Be2PoTe in P-4m2, No. 115, H interstitial by r2SCAN, against HSE06's band edges -> depth of the donor charge transition level from the CBM 1.46 eV, ionisation energy of the defect's deepest level with respect to the closer band edge 0.64 eV, defect acceptor level above the valence band edge 0.64 eV, defect formation energy of interstitial hydrogen in the +1 charge state for EF at the top of the valence band 1.46 eV
MgCd2S3 in Imm2, No. 44 by r2SCAN -> E_f -1.09 eV atom⁻¹
Hf3N in P6322, No. 182 by r2SCAN -> mean Bader atomic volume of hafnium 19.3 Å³, mean Bader atomic volume of nitrogen 11.6 Å³
Ag2MnSiSe4 in Pmn21, No. 31 by r2SCAN+rVV10 -> zz component of the Ag electric-field-gradient tensor in its principal axis system -5.15 ×10²¹ V/m², electric field gradient asymmetry η at the silver nucleus 0.76, zz component of the Mn electric-field-gradient tensor in its principal axis system 1.65 ×10²¹ V/m², electric field gradient asymmetry η at the manganese nucleus 0.15, magnitude of the Mn quadrupole coupling constant 13.2 MHz, highest pure quadrupole resonance frequency of manganese 3.93 MHz
CsAgS in P-6m2 by MS0 -> E_f -0.69 eV atom⁻¹
TlZn4Sb3O12 in R3, No. 146 by r2SCAN -> shear elastic modulus 51.8 GPa, modulus of elasticity in tension 137 GPa, Poisson's ratio (μ) 0.32, crystallographic density Dx 6.71 g/cm^3, bulk modulus under hydrostatic loading 131 GPa, universal anisotropy factor AU 0.24
Ba2MgBi2 in Cmc21, Te on Bi's site, site 4a at 0 0.44 0.79, in the growth that favours it most by r2SCAN+rVV10 with HSE06 band edges (remark: further charges may be stable) -> energy of formation for net charge +1 with the electron chemical potential at the VBM -0.07 eV, energy of formation for net charge 0 with the electron chemical potential at the VBM 0.87 eV
Rb2BaPa2O7 in I4/mmm, No. 139 by r2SCAN -> hole effective mass in the ab plane 3.1 m0, c-axis hole effective mass 5.8 m0
Ba2Cu2FeF12 in P-1, No. 2 by r2SCAN -> magnetic moment 0.00 Bohr magnetons per atom
amorphous In2O3-SnO2-Ga2O3 (44.4 mol% In2O3 and 3.7 mol% Ga2O3, balance SnO2) by r2SCAN+rVV10 (remark: a learned potential made the glass; this method failed its lab check; its conductivities tend to be low) -> thermal conductivity (Allen-Feldman, 300 K) 0.780 W/(m K), 300 K thermal diffusivity 0.319 mm²/s
LaIr2SnP (100) surface in P4/nmm, No. 129, outermost layer LaIr2SnP, subsurface LaIr2SnP by r2SCAN -> outward relaxation of surface La atoms relative to the slab center -0.18 angstrom, outward relaxation of surface Sn atoms relative to the slab center 0.30 angstrom, outward relaxation of surface P atoms relative to the slab center 0.10 angstrom
Ga3Ge in P63/mmc, No. 194 by r2SCAN -> orbital-resolved DOS at EF for Ga 4s (eV⁻¹ per Ga atom) 0.12, orbital-resolved DOS at EF for Ga 4p (eV⁻¹ per Ga atom) 0.22, orbital-resolved DOS at EF for Ge 4s (eV⁻¹ per Ge atom) 0.056, orbital-resolved DOS at EF for Ge 4p (eV⁻¹ per Ge atom) 0.47
LaAgOS (lanthanum silver oxysulfide) in P4/nmm, No. 129 by r2SCAN -> F_vib including zero-point energy at 50 K 35 meV per atom, F_vib including zero-point energy at 100 K 30 meV per atom, F_vib including zero-point energy at 200 K 10 meV per atom, F_vib including zero-point energy at 298 K -20 meV per atom, F_vib including zero-point energy at 600 K -155 meV per atom, F_vib including zero-point energy at 1000 K -393 meV per atom
Ba3Ta2S8 in P2/m, No. 10, negative charge carriers (e⁻) by r2SCAN + spin-orbit coupling (remark: The undoped crystal's own electrons and holes change the coefficient by 10 μV/K or more up to 10¹⁸ per cm³ at 900 K, and the second set's often at heavier doping and lower temperature too. Those values hang on the gap, and on giving electrons and holes the same relaxation time. r2SCAN usually makes a gap too narrow. HSE06 gives these bands a gap of 1.36 eV) -> (PF/τ)_max (300 K) 2.8 ×10¹⁰ W/(m K² s), (PF/τ)_max (600 K) 6.5 ×10¹⁰ W/(m K² s), (PF/τ)_max (900 K) 8.9 ×10¹⁰ W/(m K² s)
Mg2SnGeN4 in Pmn21, C on N's site, site 4b at 0.23 0.82 0.11, in equilibrium with the phases into which the crystal would decompose by r2SCAN with HSE06 band edges (remark: further charges may be stable) -> defect formation enthalpy with the Fermi energy at midgap 4.21 eV
KAt (potassium astatide) in Fm-3m, No. 225, (110) face, 12.7 Å slab by r2SCAN -> CBM depth below vacuum 1.93 eV
Ta2O5 (tantalum pentoxide) in Pmmn, No. 59 by HSE06+D3(BJ) -> theoretical electronic band gap 3.79 eV; vs measured: Ta2O5 (phase not stated): band gap = 3.9 eV
Rb2TeI4Br2 in C2/m by HSE06 -> theoretical electronic band gap 2.04 eV
CrSn2F6 in P-1, No. 2 by r2SCAN+U+rVV10 and HSE06 -> wavenumber of the most intense infrared band 467 cm⁻¹, intensity of the strongest IR band 573 km/mol, sum of IR intensities 2939 km/mol, highest polar LO phonon frequency 557 cm⁻¹
Mg2Cd2TeSe3 in C2 by HSE06 -> theoretical electronic band gap 2.34 eV
Fm-3m Co2MnSi(110) on Fd-3m La2Hf2O7(110) by r2SCAN+rVV10 (remark: this method failed a lab check: work of separation) -> work of separation 1.07 J/m2
SrLa2TiO6 in R-3 by SevenNet-0 (machine-learned potential) -> lowest optical phonon frequency at Γ (imaginary shown as negative) 109.2 cm⁻¹
Hf6CN2 in P-31m by r2SCAN -> magnetic moment 0.10 Bohr magnetons per atom
BaGe2O5 (barium digermanate) in Cmce, No. 64 by r2SCAN -> theoretical electronic band gap 2.77 eV
NdPd2Ge (201) surface in Pnma, No. 62 by r2SCAN -> electron work function 3.76 eV
ordered TiS2Br1.5Cl0.5 in P1, No. 1 by SevenNet-0+D3(BJ) (machine-learned potential) -> lowest optical phonon frequency at Γ (imaginary shown as negative) 58.43 cm⁻¹
Ag2TaSe4 in P-42m by r2SCAN+rVV10 -> orbital-resolved DOS at EF for Ag 4d (eV⁻¹ per Ag atom) 0.43, orbital-resolved DOS at EF for Ta 5d (eV⁻¹ per Ta atom) 0.16, orbital-resolved DOS at EF for Se 4p (eV⁻¹ per Se atom) 1.10
ordered CaGe0.5Si0.5 in Amm2, No. 38 by PBEsol -> lowest optical phonon frequency at Γ (imaginary shown as negative) 118.7 cm⁻¹, dimensionless electron–phonon coupling λel-ph 0.274, electronic mean free path at T = 300 K 8.096 nm
CuScS2 in P3m1, No. 156 by r2SCAN -> mean Bader atomic volume of copper 13.2 Å³, mean Bader atomic volume of scandium 10.1 Å³, mean Bader atomic volume of sulfur 24.6 Å³
amorphous SiO2-Al2O3 (molar ratio 72.6:27.4) by r2SCAN (remark: a learned potential made the glass) -> E_form -2.972 eV atom⁻¹
tetradymite-type Sb2Te2Se by r2SCAN+rVV10 -> κ_lat along the a axis at 300 K from the phonon Boltzmann equation in r2SCAN 2.55 W/(m K), κ_lat,b (300 K, BTE, r2SCAN) 2.55 W/(m K), lattice thermal conductivity along [001] at 300 K obtained by solving the BTE with r2SCAN force constants 0.68 W/(m K), phonon MFP at 50% of cumulative κL at 300 K from the Boltzmann transport equation with r2SCAN 21.4 nm, mean κ_lat at 300 K with no phonon–isotope scattering (r2SCAN phonon BTE) 1.93 W/(m K), four-phonon scattering rate of heat-carrying phonons normalized to their total rate at 300 K (Boltzmann equation, r2SCAN functional) 9.6 %
Tl2MoO4 (thallium molybdate) in C2, No. 5 by r2SCAN -> theoretical minimum direct energy gap 3.63 eV, theoretical band gap in the presence of spin-orbit coupling 3.33 eV